* Np (Pnma): PBEsol volume of the unit cell (8 atoms) 141.0 Å³
* monoclinic SrYScTe$_{4}$ (P2/m, No. 10): GAM volume of the unit cell (Z = 1) 265.6 Å³
* triclinic Cr$_{2}$VO$_{7}$ (P1, No. 1): r²SCAN+U volume of the unit cell 129.7 Å³, number of atoms in the cell 10, volume per atom 12.97 Å³
* rhombohedral MnSnTe$_{3}$ (R3, No. 146): MACE-MPA-0 (machine-learned potential) (remark: doubtful: it relaxed to a cell whose proportions differ from the given one's by over 8%) volume of the unit cell (hexagonal axes, 30 atoms) 917.7 Å³
* SrGa4 (Fmmm): PBEsol volume of the unit cell 411.1 Å³, number of atoms in the cell 20
* orthorhombic Tl$_{2}$BaCeCl$_{8}$ (Pmmm, No. 47): r²SCAN+rVV10 volume of the unit cell 359.5 Å³, number of atoms in the cell 12, volume per atom 29.96 Å³
* 3C-silicon carbide: Tersoff (force field) volume of the unit cell (Z = 4) 82.84 Å³
* monoclinic ZrZnGa (C2/m, No. 12): BEEF-vdW volume of the unit cell (12 atoms) 210.8 Å³, volume per atom 17.56 Å³
* Co3V2O8 (P-1): HSE06 volume of the unit cell 162.1 Å³, number of atoms in the cell 13, volume per atom 12.47 Å³
* cubic magnesium plumbide (Fm$\bar{3}$m, No. 225): PBEsol volume of the unit cell (12 atoms) 318.8 Å³, volume per atom 26.57 Å³
* rhombohedral LuInAl$_{2}$O$_{6}$ (R3, No. 146): PBEsol volume of the unit cell (hexagonal axes, Z = 3) 303.6 Å³
* Ta3C2 (P63/mmc): PBE volume of the unit cell (Z = 2) 133.0 Å³